{"compound": "Ba3AgBi2O9", "space_group": "P-3m1, No. 164", "method": "r2SCAN", "formation energy [eV per atom]": -1.78}
{"compound": "La3Rh2Cu2Ge4", "space_group": "Immm, No. 71", "method": "r2SCAN", "formation energy [eV per atom]": -0.84}
{"compound": "Ba3Sr4Ge13", "space_group": "P2_1/m, No. 11", "method": "r2SCAN", "formation energy [eV per atom]": -0.56}
{"compound": "La2SnSb2Te3", "space_group": "P4/nmm, No. 129", "method": "PBEsol", "formation energy [eV per atom]": -1.04}